DFT results

## ordered CdSe0.2S0.8 (space group R3m, no. 160)
r²SCAN+rVV10 results
unit cell volume (hexagonal axes): 770.1 Å³
number of atoms in the cell: 30

## CdHgZn2S4 (space group R3m)
SevenNet-0 (machine-learned potential) results
unit cell volume (hexagonal axes): 559.2 Å³
number of atoms in the cell: 24

## FePdP (space group P4/nmm, no. 129)
r²SCAN+rVV10 results
unit cell volume (6 atoms): 75.09 Å³

## CdZn2S3 (space group Cmc21, no. 36)
DFT-r2SCAN results
unit cell volume (Z = 4): 511.9 Å³

## BaPdF4 (space group I4/mcm, no. 140)
DFT-r2SCAN results
unit cell volume (24 atoms): 415.7 Å³
volume per atom: 17.32 Å³

## RbNi4As3 (space group P4/mmm)
r²SCAN+rVV10 results
unit cell volume: 141.8 Å³
number of formula units Z: 1

## RhTaO4 (space group Cmmm, no. 65)
MS-PBEl results
unit cell volume: 136.2 Å³
number of formula units Z: 2
volume per atom: 11.35 Å³

## MgNi5As2 (space group P21/m)
DFT-r2SCAN results
unit cell volume (Z = 2): 206.1 Å³

## Zn2NiAsO6 (space group C2/c, no. 15)
r²SCAN+U results
unit cell volume (40 atoms): 410.8 Å³

## Sr6Zn2Sn (space group Immm, no. 71)
DFT-r2SCAN results
unit cell volume (Z = 4): 1367 Å³
volume per atom: 37.97 Å³

## Ti6O (space group Cmmm, no. 65)
PBEsol+U results
unit cell volume: 215.4 Å³
number of atoms in the cell: 14

## ZnMnGeO4 (space group Pnma, no. 62)
r²SCANh results
unit cell volume (Z = 4): 324.8 Å³

## CTe2 (space group Pnma, no. 62)
PBEsol+D3(BJ) results
unit cell volume (12 atoms): 313.0 Å³

## CrB-type ZrAl (space group Cmcm)
DFT (LDA) results
unit cell volume: 150.0 Å³
number of formula units Z: 4
volume per atom: 18.75 Å³

## LaRu2CP (space group Cmcm)
DFT-r2SCAN results
unit cell volume: 312.4 Å³
number of atoms in the cell: 20

## HfNbCN (space group R3m, no. 160)
PET-OMat-S (machine-learned potential) results
unit cell volume (hexagonal axes, 12 atoms): 140.0 Å³
volume per atom: 11.66 Å³

## B4 MgSe
DFT-r2SCAN results
unit cell volume (Z = 2): 104.8 Å³

## Sc2GaAl3P6 (space group P31m, no. 157)
r²SCANh results
unit cell volume (12 atoms): 267.3 Å³

## InGaPAs (space group Pmm2, no. 25)
DFT-PBEsol results
unit cell volume (4 atoms): 95.85 Å³
volume per atom: 23.96 Å³

## Mg2Ni3P (space group R-3m, no. 166)
r²SCAN+rVV10 results
unit cell volume (hexagonal axes): 225.0 Å³
number of formula units Z: 3

## HfZrO4 (space group I-4m2)
SevenNet-l3i5 (machine-learned potential) results
unit cell volume (12 atoms): 174.2 Å³

## PdSi6 (space group P-3m1, no. 164)
DFT-r2SCAN results
unit cell volume (Z = 10): 1340 Å³

## Al2GaNP2 (space group P3m1, no. 156)
DFT-r2SCAN results
unit cell volume (6 atoms): 103.3 Å³

## YScCS (space group P-6m2)
DFT (LDA) results
unit cell volume: 130.0 Å³
number of formula units Z: 2